Ca(BF4)3 (P63/m) by HSE06 => calculated energy gap for one spin direction 11.33 eV
InZr₂N MAX phase by PBEsol => ab-plane electron-phonon resistivity at 300 K 28.25 μΩ-cm, c-axis electron-phonon resistivity at 300 K 28.96 μΩ-cm, λ_ep 0.337, electron mean free path (EMFP) at 300 K 7.600 nm
magnesium imide (MgNH) (P6/m, hexagonal), interstitial magnesium (Mgᵢ), chemical potential limit: equilibrium with host decomposition phases by r2SCAN with HSE06 band edges => formation energy ΔE_f with the Fermi level at the center of the bandgap 1.24 eV
Ta₂Te (P4/nmm, tetragonal) by r2SCAN+rVV10 => rms displacement of Ta along c at 298 K 0.089 Å, u_rms of Ta perpendicular to c at 298 K 0.068 Å, rms displacement of Te along c at 298 K 0.099 Å, u_rms of Te perpendicular to c at 298 K 0.082 Å
KSnAs(101̄0) [P6₃mc]/LaYO₃(001) [Pnma] heterointerface by r2SCAN+rVV10 with HSE06 band edges => E_v(KSnAs) - E_v(LaYO₃) 3.20 eV, E_c(KSnAs) - E_c(LaYO₃) -2.29 eV
ZnK₄P₂S₈ (P1̄, triclinic) by r2SCAN+rVV10 => ΔE_hull 30 meV/atom, crystal binding energy relative to isolated atoms 3.48 eV per atom, mass density 2.37 g/cm3
amorphous Si64C19H10N7 at 2.044 g/cm³ by r2SCAN with HSE06's shift (remark: a learned potential made the glass; this method failed a lab check: refractive index) => real part of the refractive index at 633 nm 3.339
Ti8ON4 (P-4m2), (101) surface, ending in half a plane of Ti over Ti2ON by r2SCAN => E_vac − E_F 3.0 eV
Ra3GaN3 (P63/m) by r2SCAN+rVV10 => reflectivity at 450 nm 27 %, reflectivity at 550 nm 25 %, reflectivity at 633 nm 24 %, reflectivity at 650 nm 24 %
AgInSnSe4 (I-4) by DD-r2SCANH with spin-orbit coupling => calculated band gap 1.7 eV [measured: AgInSnSe4 (tetragonal): band gap = 0.94 eV]
strontium arsenide (Sr₃As₂) (Pnma, orthorhombic), CB electrons by r2SCAN + SOC => 600 K Seebeck coefficient when doped to 1e+18 carriers per cubic centimeter -573 uV/K, 600 K Seebeck coefficient when doped to 1e+19 carriers per cubic centimeter -382 uV/K, 600 K Seebeck coefficient when doped to 1e+20 carriers per cubic centimeter -231 uV/K, 600 K Seebeck coefficient when doped to 1e+21 carriers per cubic centimeter -109 uV/K
Sr₃Se₂S (001) surface (Immm, orthorhombic), top layer a half layer of SrS, then Sr, from the bulk band edges by HSE06 => E_vac − E_CBM 1.7 eV